Crystal & Space group & Functional & Result \\
\hline
Ag4Sn & I4/m & DFT-r2SCAN & interband ε2 (0.5 eV) 51; interband ε2 (0.75 eV) 37; interband ε2 (1 eV) 34; interband ε2 (1.25 eV) 28; interband ε2 (1.5 eV) 23; interband ε2 (2 eV) 15 \\
Sm3Rh4Sn13 & Pm-3n & DFT-r2SCAN & interband ε2 (3 eV) 18; interband ε2 (5 eV) 8.8 \\